Calculated properties

| compound | symmetry | case | functional | result |
|---|---|---|---|---|
| Pt-In compound Pt₅In | C2/m | - | r²SCAN | bulk modulus 233 GPa |
| Ge₂N₆Sr₅ | C2/c | V(N), 8f position, fractional coordinates 0.22, 0.07, 0.44, with the compound's decomposition products as reservoirs | r²SCAN with HSE06 band edges | formation energy with Fermi level at valence band top (charge +3) -2.22 eV; formation energy with Fermi level at valence band top (charge +2) -1.69 eV; formation energy with Fermi level at valence band top (charge +1) -0.92 eV; formation energy with Fermi level at valence band top (charge 0) 1.06 eV; formation energy with Fermi level at valence band top (charge -1) 4.05 eV |
| CsNiAsF6 | C2 | - | r²SCAN+U | electron mass (along b) 10 m_e; electron mass (at 2° from the normal to the bc plane) 19 m_e |
| Cl₁₂NSc₇ | R3̄ | - | r²SCAN | volume 21 Å³ per atom |
| lanthanum copper tin sulfide (La₃CuSnS₇) | P6₃ | - | r²SCAN | hole mass (in the ab plane) 1.5 m_e; hole mass (along c) 6.4 m_e |
| Ba-Ag-In compound Ba₄AgIn₂ | I4/mmm | - | r²SCAN | field gradient Vzz (Ba) -7.10 ×10²¹ V/m²; field gradient's asymmetry (Ba) 0.93; quadrupole coupling size (Ba) 40.5 MHz; highest NQR line (Ba) 23.0 MHz; field gradient Vzz (Ag) 3.45 ×10²¹ V/m²; field gradient's asymmetry (Ag) 0.00 |
| Mn-Pt-Cu compound MnPtCu₂ | P4/mmm | 5 GPa | PBEsol+SOC | density of states within about 0.2 eV of the Fermi level 0.370 states/eV per atom; largest spin moment on one atom 3.750 μB; largest orbital moment on one atom, in size 0.041 μB |
| CsGeS₂Se | P1 | - | HSE06 | calculated band gap 2.7 eV |